orthorhombic Hf<sub>2</sub>ZrGeO<sub>8</sub> in Pmm2 by DFT (PBEsol) → unit-cell volume (12 atoms) 128.6 Å³, volume per atom 10.72 Å³
monoclinic LiCdGaS<sub>3</sub> in Cm by HSE06 hybrid DFT → unit-cell volume 260.5 Å³, number of formula units Z 2
rhombohedral Ho<sub>2</sub>S<sub>3</sub> in R-3c by HSE06 hybrid DFT → unit-cell volume (hexagonal axes) 746.1 Å³, number of atoms in the cell 30
hexagonal Mg<sub>5</sub>B<sub>4</sub> in P6/mmm by r2SCAN meta-GGA → unit-cell volume (Z = 1) 129.8 Å³
monoclinic Cs<sub>4</sub>SnSiSe<sub>6</sub> in Cm by r²SCAN+rVV10 → unit-cell volume (24 atoms) 906.7 Å³
grossular (Ca<sub>3</sub>Al<sub>2</sub>Si<sub>3</sub>O<sub>12</sub>) by revPBE → unit-cell volume (160 atoms) 1749 Å³, volume per atom 10.93 Å³
rhombohedral Ge<sub>2</sub>HfN<sub>4</sub> in R3m by r2SCAN meta-GGA → unit-cell volume (hexagonal axes, Z = 6) 470.6 Å³
TiVPd4 in C2/m by r2SCAN meta-GGA → unit-cell volume (12 atoms) 175.0 Å³
monoclinic TaNb<sub>10</sub> in C2/m by PET-MAD-S 1.6 (machine-learned potential) → unit-cell volume 401.1 Å³, number of formula units Z 2
La2ScAlO6 in C2/m by HSE06 hybrid DFT → unit-cell volume 239.9 Å³, number of formula units Z 2
Ca₂TiReO₆ in No. 225 by PET-OMat-S (machine-learned potential) → unit-cell volume 483.6 Å³, number of atoms in the cell 40
hexagonal PaUHf in P6<sub>3</sub>/mmc by r2SCAN meta-GGA → unit-cell volume 135.4 Å³, number of formula units Z 2, volume per atom 22.56 Å³
RuPd3SiGe3 in Pm by optPBE-vdW → unit-cell volume 127.9 Å³, number of formula units Z 1
BeZnS2 in P-4m2 by r2SCAN meta-GGA → unit-cell volume (Z = 1) 67.54 Å³, volume per atom 16.89 Å³
rhombohedral VMoN<sub>2</sub> in R-3m by PET-OMAD-S (machine-learned potential) → unit-cell volume (hexagonal axes, 12 atoms) 109.9 Å³
hexagonal TiRh<sub>3</sub> in P6<sub>3</sub>/mmc by MACE-MPA-0 (machine-learned potential) → unit-cell volume 113.7 Å³, number of atoms in the cell 8
trigonal MgMn<sub>2</sub>O<sub>8</sub> in P-3m1 by r²SCAN+rVV10 → unit-cell volume 143.2 Å³, number of atoms in the cell 11
orthorhombic La<sub>2</sub>Ir<sub>3</sub>Al<sub>9</sub> in Cmcm by r2SCAN meta-GGA → unit-cell volume (56 atoms) 977.2 Å³, volume per atom 17.45 Å³
tetragonal MnCo<sub>6</sub>Pt in P4/mmm by MACE-MPA-0 (machine-learned potential) → unit-cell volume (Z = 1) 94.27 Å³
orthorhombic Sr<sub>12</sub>Ag<sub>2</sub>MgIn in Cmmm by MACE-MPA-0 (machine-learned potential) → unit-cell volume 1409 Å³, number of formula units Z 2, volume per atom 44.03 Å³
trigonal Ba<sub>7</sub>ThTa<sub>15</sub>MoO<sub>48</sub> in P3 by r2SCAN meta-GGA → unit-cell volume 1100 Å³, number of atoms in the cell 72
cubic LaCu<sub>4</sub>In in F-43m by SOGGA → unit-cell volume (24 atoms) 384.0 Å³
Cs2MgSn3Se8 in P212121 by r²SCAN+rVV10 → unit-cell volume 1860 Å³, number of atoms in the cell 56
orthorhombic MnFeCoNi in Pmmm by PET-OMat-S (machine-learned potential) → unit-cell volume 43.24 Å³, number of formula units Z 1
Fe2CoRu5Ga8 in I4/mmm by MACE-MPA-0 (machine-learned potential) → unit-cell volume (32 atoms) 435.2 Å³
Ga4TeSe2S in P2/m by PET-MAD-S 1.6+D3(BJ) (machine-learned potential) → unit-cell volume 401.5 Å³, number of atoms in the cell 16
TaSSe in P63mc by DFT-LDA → unit-cell volume 117.9 Å³, number of formula units Z 2
cubic CaIrAs in P2<sub>1</sub>3 by r²SCAN+rVV10 → unit-cell volume 256.8 Å³, number of atoms in the cell 12
rhombohedral CaMg<sub>2</sub>As<sub>2</sub>O<sub>8</sub> in R-3 by r2SCAN meta-GGA → unit-cell volume (hexagonal axes) 450.8 Å³, number of formula units Z 3
rhombohedral Ba<sub>3</sub>Cd<sub>3</sub>SbAs<sub>2</sub>H<sub>3</sub> in R3 by HSEsol → unit-cell volume (hexagonal axes) 834.7 Å³, number of formula units Z 3
hexagonal Cu<sub>5</sub>In<sub>3</sub> in P-6m2 by DFT (PBE) → unit-cell volume (Z = 1) 133.2 Å³
Be3SeS2 in Pmn21 by HSE06 hybrid DFT → unit-cell volume (24 atoms) 364.3 Å³, volume per atom 15.18 Å³